First-principles data

CaNi₄Sn [F-43m] was studied in r2SCAN, where its absorption of a small sphere in water (400 to 700 nm) equals 21 μm²/μm³ and its absorption of a small sphere in water (700 to 1350 nm) equals 4.5 μm²/μm³.
NiZn₂Zr₆ [P-62m] was studied in r2SCAN, where its absorption of a small sphere in water (400 to 700 nm) equals 15 μm²/μm³ and its absorption of a small sphere in water (700 to 1350 nm) equals 5.4 μm²/μm³.
Within r2SCAN, CrRh₃ [Pm-3m] is found to have an absorption of a small sphere in water (400 to 700 nm) of 10 μm²/μm³ and an absorption of a small sphere in water (700 to 1350 nm) of 2.0 μm²/μm³.
CNSb₂Ti₄ [P-3m1] was studied in r2SCAN, where its absorption of a small sphere in water (400 to 700 nm) equals 17 μm²/μm³ and its absorption of a small sphere in water (700 to 1350 nm) equals 5.1 μm²/μm³.
Au₉BiSr₂ [R-3m] was studied in r2SCAN, where its absorption of a small sphere in water (400 to 700 nm) equals 20 μm²/μm³ and its absorption of a small sphere in water (700 to 1350 nm) equals 4.0 μm²/μm³.
Within r2SCAN, Sr6CaMg5 [Cmmm] is found to have an absorption of a small sphere in water (400 to 700 nm) of 43 μm²/μm³ and an absorption of a small sphere in water (700 to 1350 nm) of 7.9 μm²/μm³.
SrRuP [P4/nmm] was studied in r²SCAN+rVV10, where its absorption of a small sphere in water (400 to 700 nm) equals 22 μm²/μm³ and its absorption of a small sphere in water (700 to 1350 nm) equals 8.1 μm²/μm³.
Within r2SCAN, In₄Mg₄Sn [I4/mmm] is found to have an absorption of a small sphere in water (400 to 700 nm) of 4.6 μm²/μm³ and an absorption of a small sphere in water (700 to 1350 nm) of 1.7 μm²/μm³.
Ag4SbS4 [Cmcm] was studied in r2SCAN, where its absorption of a small sphere in water (400 to 700 nm) equals 9.9 μm²/μm³ and its absorption of a small sphere in water (700 to 1350 nm) equals 8.1 μm²/μm³.
Ag₅Al₆Y₃ [Immm] was studied in r2SCAN, where its absorption of a small sphere in water (400 to 700 nm) equals 18 μm²/μm³ and its absorption of a small sphere in water (700 to 1350 nm) equals 4.9 μm²/μm³.
Within r2SCAN, LaPd9Au3 [C2/m] is found to have an absorption of a small sphere in water (400 to 700 nm) of 16 μm²/μm³ and an absorption of a small sphere in water (700 to 1350 nm) of 5.1 μm²/μm³.
Al₁₆Pd₇Ti₆ [Fm-3m] was studied in r2SCAN, where its absorption of a small sphere in water (400 to 700 nm) equals 14 μm²/μm³ and its absorption of a small sphere in water (700 to 1350 nm) equals 4.4 μm²/μm³.
Within r2SCAN, IrScY [Pnma] is found to have an absorption of a small sphere in water (400 to 700 nm) of 14 μm²/μm³ and an absorption of a small sphere in water (700 to 1350 nm) of 5.7 μm²/μm³.
Within r2SCAN, Cu₂Ni₅Ta [I4/mmm] is found to have an absorption of a small sphere in water (400 to 700 nm) of 12 μm²/μm³ and an absorption of a small sphere in water (700 to 1350 nm) of 3.2 μm²/μm³.
Within r2SCAN, TbCuAs2 [P4/nmm] is found to have an absorption of a small sphere in water (400 to 700 nm) of 16 μm²/μm³ and an absorption of a small sphere in water (700 to 1350 nm) of 6.2 μm²/μm³.
Within r2SCAN, CuGa₂Sr [Cmcm] is found to have an absorption of a small sphere in water (400 to 700 nm) of 17 μm²/μm³ and an absorption of a small sphere in water (700 to 1350 nm) of 7.7 μm²/μm³.
FeP₂RuY [I-4m2] was studied in r2SCAN, where its absorption of a small sphere in water (400 to 700 nm) equals 15 μm²/μm³ and its absorption of a small sphere in water (700 to 1350 nm) equals 6.4 μm²/μm³.
CuNdSi [P6₃/mmc] was studied in r2SCAN, where its absorption of a small sphere in water (400 to 700 nm) equals 19 μm²/μm³ and its absorption of a small sphere in water (700 to 1350 nm) equals 6.1 μm²/μm³.
Within r2SCAN, La2Pd2Cu [C2/m] is found to have an absorption of a small sphere in water (400 to 700 nm) of 19 μm²/μm³ and an absorption of a small sphere in water (700 to 1350 nm) of 6.1 μm²/μm³.
Within r2SCAN, AgAu₄Zn₅ [P4/mmm] is found to have an absorption of a small sphere in water (400 to 700 nm) of 18 μm²/μm³ and an absorption of a small sphere in water (700 to 1350 nm) of 1.1 μm²/μm³.
YSc2Pd9 [P4/mmm] was studied in r2SCAN, where its absorption of a small sphere in water (400 to 700 nm) equals 8.3 μm²/μm³ and its absorption of a small sphere in water (700 to 1350 nm) equals 5.6 μm²/μm³.
Within r2SCAN, IrNi₆V₂ [C2/m] is found to have an absorption of a small sphere in water (400 to 700 nm) of 8.0 μm²/μm³ and an absorption of a small sphere in water (700 to 1350 nm) of 2.5 μm²/μm³.
Within r2SCAN, AsPd₄ [P-42₁c] is found to have an absorption of a small sphere in water (400 to 700 nm) of 20 μm²/μm³ and an absorption of a small sphere in water (700 to 1350 nm) of 4.5 μm²/μm³.
GeY₂Zn₃ [Fmmm] was studied in r2SCAN, where its absorption of a small sphere in water (400 to 700 nm) equals 18 μm²/μm³ and its absorption of a small sphere in water (700 to 1350 nm) equals 6.9 μm²/μm³.
BLaRu₂Zn₂ [P4/mmm] was studied in r2SCAN, where its absorption of a small sphere in water (400 to 700 nm) equals 15 μm²/μm³ and its absorption of a small sphere in water (700 to 1350 nm) equals 7.7 μm²/μm³.
Within r2SCAN, V6Rh12Zn [R-3] is found to have an absorption of a small sphere in water (400 to 700 nm) of 7.1 μm²/μm³ and an absorption of a small sphere in water (700 to 1350 nm) of 2.3 μm²/μm³.
Within r2SCAN, Al₃Nb₁₂Sb [Pmmm] is found to have an absorption of a small sphere in water (400 to 700 nm) of 11 μm²/μm³ and an absorption of a small sphere in water (700 to 1350 nm) of 4.4 μm²/μm³.
Within r2SCAN, Ga₉Ru₂Y₃ [Immm] is found to have an absorption of a small sphere in water (400 to 700 nm) of 11 μm²/μm³ and an absorption of a small sphere in water (700 to 1350 nm) of 3.9 μm²/μm³.
Within r2SCAN, IrZr₃ [I-42m] is found to have an absorption of a small sphere in water (400 to 700 nm) of 15 μm²/μm³ and an absorption of a small sphere in water (700 to 1350 nm) of 3.8 μm²/μm³.
Ba₂Si₃Zn₂ [Cmcm] was studied in r2SCAN, where its absorption of a small sphere in water (400 to 700 nm) equals 11 μm²/μm³ and its absorption of a small sphere in water (700 to 1350 nm) equals 4.9 μm²/μm³.
Within r2SCAN, Ir₂RhTi₄ [R-3m] is found to have an absorption of a small sphere in water (400 to 700 nm) of 9.8 μm²/μm³ and an absorption of a small sphere in water (700 to 1350 nm) of 4.4 μm²/μm³.
MgNi3Sn3 [R-3] was studied in r2SCAN, where its absorption of a small sphere in water (400 to 700 nm) equals 16 μm²/μm³ and its absorption of a small sphere in water (700 to 1350 nm) equals 6.8 μm²/μm³.